Calculated properties

1. Ti₂NbMoO₈ (Pm, monoclinic): GGA-PBEsol (remark: doubtful; another spin order may be lower) net magnetic moment 1.12 μB per formula unit
2. Co₂Cu (I4/mcm, tetragonal): r²SCAN (remark: another spin order may be lower) net magnetic moment 3.71 μB per formula unit
3. V₂S₃Se (Pm, monoclinic): rVV10 net magnetic moment 1.37 μB per formula unit
4. BaTm₂Te₄ (Pnma, orthorhombic): r2SCAN+rVV10 (remark: 4f moments left out) net magnetic moment 0.00 μB per formula unit
5. Cs₂CrF₆ (Fm3̄m, cubic): PBEsol+SOC net magnetic moment 2.00 μB per formula unit
6. VCrIrAl (F4̄3m, cubic): r²SCAN net magnetic moment 1.0 μB per formula unit
7. Y₁₆Mg₃Rh₄Al (R3m, rhombohedral): r²SCAN net magnetic moment 2.35 μB per formula unit
8. hexagonal NiSe (P63/mmc): r²SCAN net magnetic moment 0.00 μB per formula unit
9. CdGaSbTe (R3m, rhombohedral): r2SCANh net magnetic moment 0.00 μB per formula unit
10. Ir₃Ni (R3̄m, rhombohedral): GGA-PBEsol net magnetic moment 0.13 μB per formula unit
11. Cs₂VI₆ (R3̄m, rhombohedral): r2SCAN+U+rVV10 net magnetic moment 0.00 μB per formula unit
12. Y₂CoPt₃Si₄ (P4̄m2, tetragonal): HSE12s (remark: other calculations of this phase find no net moment) net magnetic moment 1.91 μB per formula unit
13. double perovskite cesium sodium iron chloride (Fm3̄m, cubic): MS2 (remark: in its own antiferromagnetic order) net magnetic moment 0.00 μB per formula unit
14. SmMgAu2 (Fm-3m): GGA-PBE (remark: 4f moments left out) net magnetic moment 0.00 μB per formula unit
15. Fe₇Ga (I4/mmm, tetragonal): HSE net magnetic moment 20.11 μB per formula unit
16. NaLa(CN₂)₂ (I422, tetragonal): r²SCAN net magnetic moment 0.00 μB per formula unit
17. GdVO4 (I41/amd): HSE (remark: other calculations of this phase find no net moment) net magnetic moment 7.00 μB per formula unit
18. Co₂PtMn (Pmmm, orthorhombic): HSE net magnetic moment 0.00 μB per formula unit
19. Na₃BO₃ (trisodium orthoborate) (P6₃/m, hexagonal): r²SCAN net magnetic moment 0.00 μB per formula unit
20. Hf₅BN₄ (I4/m, tetragonal): r²SCAN net magnetic moment 0.00 μB per formula unit
21. Tb8CoGa3 (P63mc): r²SCAN (remark: 4f moments left out; the magnetic order is undecided) net magnetic moment 0.00 μB per formula unit
22. Pu2C3 (I-43d): r²SCAN net magnetic moment 0.00 μB per formula unit
23. h-holmium manganite: PBE0 (remark: 4f moments left out) net magnetic moment 1.33 μB per formula unit
24. CoGeS₄ (C2/m, monoclinic): r2SCAN+rVV10 net magnetic moment 0.00 μB per formula unit